Computed values

pyrite-type osmium diselenide was studied in LAK, where its formation energy from the elements equals -0.17 eV per atom. In experiments on OsSe2 (Pa-3), the formation enthalpy is -120.1 kJ/mol (cubic, 298 K).

Within r2SCAN with HSE06 band edges, crystalline VAlN2 on amorphous ZrO2 (remark: a learned potential made the glass; doubtful) is found to have a p-type barrier height of 4.183 eV.

monolayer GaSe on W(111) was studied in r2SCAN+rVV10 with HSE06 band edges (remark: the sheet didn't stay whole; this method failed a lab check: a barrier's change between two contacts, against spectra), where its n-type barrier height equals 1.621 eV and its p-type barrier height equals 1.367 eV.

Within GW (G0W0 from r2SCAN), CsLi2As (space group R-3m) is found to have a calculated electronic band gap of 1.57 eV.

A15 trichromium silicide (+2% isotropic strain within the (001) plane) was studied in AM05, where its calculated electronic band gap equals 0.00 eV. Measurements on unstrained Cr3Si (A15, Pm-3n) find a band gap of 0 eV (metallic, no gap).

Ba vacancy in Ba4Sn3O10 (space group I4/mmm) (site 4e at 0 0 0.3) was studied in r2SCAN with HSE06 band edges (remark: further charges may be stable), where its E_ZPL (electron capture, initial charge -1) equals 2.08 eV, its lattice relaxation energy for electron capture by the -1 charge state equals 0.85 eV, its mean energy of the phonons coupled to electron capture by a center of charge -1 equals 46 meV, its lower limit of the Huang-Rhys parameter for electron capture at q = -1 equals 18.5, its configuration-coordinate crossing-point barrier for electron capture by the -1 charge state equals 0.44 eV and its Eem (radiative e⁻ capture, initial charge -1) equals 1.22 eV.

Within DFT (r2SCAN), TaFeCo2 (space group P4/mmm) is found to have a mean Bader basin volume V_Bader of Ta of 12.7 Å3, a mean Bader basin volume V_Bader of Fe of 11.5 Å3 and a mean Bader basin volume V_Bader of Co of 12.3 Å3.

Ir₂MoTi₃ (space group P4/mmm, No. 123) was studied in DFT (r2SCAN), where its abs. cross section per particle volume (small sphere in water, 400–700 nm) equals 11 μm²/μm³ and its abs. cross section per particle volume (small sphere in water, 700–1350 nm) equals 2.9 μm²/μm³.

ScIBr (space group R3m, No. 160) was studied in r2SCAN+rVV10, where its shear modulus G equals 15 GPa and its elastic modulus equals 38 GPa.

La2ScRhO6 (space group P21/c) (at 600 K) was studied in DFT (r2SCAN), where its median mean free path (MFP) of heat-conducting phonons equals 27 nm, its median phonon group velocity (heat-carrying modes) equals 3.1 km s⁻¹ and its median τ of heat-carrying phonons equals 7.6 ps.

Within DFT (r2SCAN), CaYbC2Br (space group P-1) is found to have a centre of gravity of the occupied Br 4p states with respect to the Fermi energy of -6.00 eV.

NiRh2Pt6 (space group C2/m) was studied in r2SCAN+SOC, where its magnetocrystalline anisotropy coefficient equals 2.99 MJ/m³, its magnetocrystalline anisotropy energy equals 0.82 meV per magnetic atom, its dimensionless magnetic hardness (κ) equals 4.77, its upper limit of the energy product equals 33 kJ/m³ and its spin part of the magnetisation equals 0.41 T.

Within DFT (r2SCAN), AgAuIn2 (space group P21/c) (2 + 2 superlattice) is found to have a calculated density of 10.50 g/cm^3, an average nearest-neighbor distance of 2.828 Å, a unit-cell parameter a of 8.646 Å, a unit-cell parameter b of 5.937 Å, a unit-cell edge length c of 6.588 Å and a β (conventional cell) of 90.01 deg.

Within r2SCAN+U+rVV10, MoTlNaCl₆ (space group P-31c, No. 163) is found to have an energy above the convex hull of 73 meV atom⁻¹, a calculated density of 3.40 g/cm^3 and a DFT+SOC formation energy of -1.286 eV per atom.

MoInO₄ (space group P-3m1, No. 164) was studied in hybrid DFT (HSE06), where its high-frequency relative permittivity equals 3.32, its real part of the refractive index equals 1.82, its Δn equals 0.093, its below-gap reflectance equals 0.085 and its optical polarizability equals 11.3 Å³ per formula unit.

titanium oxide sulfate (space group C2/c, No. 15) was studied in DFT (r2SCAN), where its shortest S–O distance equals 1.45 Å and its shortest Ti–O distance equals 1.77 Å.

Within GFN1-xTB (tight binding), AlGa₃As₃Sb (space group R3m, No. 160) ([0001]–[1-100] shear strain: +3.6%) is found to have a wavenumber of the lowest-lying optical phonon at the Brillouin zone centre (negative if imaginary) of 15.91 1/cm.

Within DFT (r2SCAN), ordered MgIn₁.₇₅Al₀.₂₅ (space group P-3m1, No. 164) is found to have a bulk modulus of 46 GPa.

Within r2SCAN+rVV10 with HSE06 band edges, a FePt (100) contact on In₄Te₃ (010) (remark: this method failed a lab check: a barrier's change between two metals on one substrate) is found to have an n-type barrier height of 0.05 eV and a p-type barrier height of 0.41 eV.

Within DFT (r2SCAN), Pt₁₂CoFe₆ (space group R-3, No. 148) is found to have a DOS at EF with SOC of 0.69 per eV per atom and a cohesive energy including spin-orbit coupling of 5.19 eV per atom.

BiCmCl₆ (space group C2, No. 5) was studied in r2SCAN+rVV10, where its average QTAIM charge of Bi equals 1.76 e, its ⟨q_Bader⟩(Cm) equals 2.05 e and its average QTAIM charge of Cl equals -0.64 e.

Within r2SCAN+rVV10, MoO₃ (100) covered by Ag₂F (10-10) is found to have a shortest nearest-neighbor distance across the interface of 2.29 Å and an interface dipole of -1.68 eV.

VMgRbI₆ (space group C2, No. 5) was studied in r2SCAN+U+rVV10, where its Rb 4p orbital occupancy per atom equals 6.0, its band center ε_4p − E_VBM of occupied Rb states equals -10.09 eV, its V 3d orbital occupancy per atom equals 3.5, its band center ε_3d − E_VBM of occupied V states equals -1.59 eV, its I 5p orbital occupancy per atom equals 5.5 and its band center ε_5p − E_VBM of occupied I states equals -1.52 eV.

Ti5Nb5Si6 (space group Amm2) was studied in DFT (r2SCAN), where its ρλ product along the least favorable axis equals 41.7 ×10⁻¹⁶ Ω m².

Y₆SiS₅ (space group C2/m, No. 12) was studied in hybrid DFT (HSE06), where its calculated electronic band gap equals 0.00 eV.

V₃MoP₆O₂₄ (space group P1, No. 1) was studied in r2SCAN+U and HSE06, where its max. thickness-shear k² equals 0.3 %, its maximum clamped-film piezoelectric constant e31,f equals 0.23 C/m² and its highest figure of merit for piezoelectric energy harvesting equals 0.4 GPa.

Ru₄Sr₃Ge₄ (space group I-43m, No. 217) was studied in DFT (r2SCAN), where its unscreened free-electron (Drude) plasma energy equals 1.95 eV, its lowest plasmon excitation energy equals 13.61 eV, its solar-weighted absorptance of an optically thick sample equals 49 %, its daylight transmission at 10 nm thickness equals 40 % and its average interband ε₂ between 800 and 2500 nm equals 35.

Within DFT (LDA), Ni3AgN (space group Pm-3m) (+1.5% biaxial strain in the (001) plane) is found to have a volume per atom of 10.6 Å³ per atom.

Within DFT (r2SCAN), dibarium germanate (space group P2₁/c, No. 14) is found to have a C44 of 34.6 GPa, a C55 of 24.2 GPa, a C66 of 37.5 GPa, a C15 of -10.0 GPa, a C25 of -3.2 GPa and a C35 of -0.6 GPa.

Within optB88-vdW, GaZnBa (space group P4/nmm, No. 129) (remark: doubtful: the average over energy may be far from the value at the Fermi level itself, and can even change the other way) is found to have a near-Fermi-level density of states (DOS, window half-width ≈ 0.2 eV) of 0.612 states/eV per atom.

Within DFT (r2SCAN), ordered Mg₂.₅Zn₀.₅Rh₂ (space group P4/mmm, No. 123) is found to have an interband part of Im ε(ω) at a photon energy of 3 eV of 8.9 and an interband part of Im ε(ω) at a photon energy of 5 eV of 4.9.

Within DFT (r2SCAN), Au₃RhNb₁₀Ta₂ (space group Pmmm, No. 47) is found to have an electric field gradient (EFG) Vzz at tantalum nuclei of -7.46 ×10²¹ V/m², a ηQ(Ta) of 0.91, a magnitude of the Ta quadrupole coupling constant of 572 MHz, a highest pure quadrupole resonance frequency of tantalum of 112 MHz, an electric field gradient (EFG) Vzz at rhodium nuclei of 1.44 ×10²¹ V/m² and a ηQ(Rh) of 0.85.